{"formula": "Cd3Mg3S2Se4", "sg": "P3m1", "xc": "r²SCAN", "E_form [eV per atom]": -1.1}
{"formula": "Cs6Au3H2Cl", "sg": "#12", "xc": "r²SCAN+rVV10", "E_form [eV per atom]": -0.6}